DFT results

Compound  Space group  Theory  Plasma frequency [eV]  Rms Fermi velocity [×10⁵ m/s]  Resistivity times mean free path [×10⁻¹⁶ Ω m²]  Lowest plasma frequency [eV]  Highest plasma frequency [eV]  Resistivity times mean free path along best axis [×10⁻¹⁶ Ω m²]
Li$_4$Hg  I4/m, No. 87  r²SCAN  6.16  8.35  11.2  6.05  6.38  10.4